Computed values

At the r2SCAN level, monoclinic HgCsBrICl (space group P2_1/m, no. 11) shows a volume of the unit cell of 429.3 Å³ and a number of formula units Z of 2.